Calculated properties

r2SCAN+rVV10 run on P21/c La2SiO5(10-1) on Pca21 HfO2(110) finished: work per unit area to separate the interface into two free surfaces = 1.85 J/m^2, shortest interatomic distance across the interface = 2.05 Å, interfacial dipole shift = 0.05 eV
r2SCAN+rVV10 run on P4/nmm PbClF(001) on R-3m RbYS2(0001) finished: work per unit area to separate the interface into two free surfaces = 0.206 J/m^2, shortest interatomic distance across the interface = 3.44 Å, interfacial dipole shift = 1.77 eV
r2SCAN+rVV10 run on F-43m ZnS(110) on P212121 BaSiO3(001) finished: work per unit area to separate the interface into two free surfaces = 0.87 J/m^2, shortest interatomic distance across the interface = 2.01 Å, interfacial dipole shift = 2.37 eV
r2SCAN+rVV10 run on BaMg2Bi2 (0001) covered by PtSe2 (0001) (remark: this method failed a lab check: work of separation) finished: work per unit area to separate the interface into two free surfaces = 0.50 J/m^2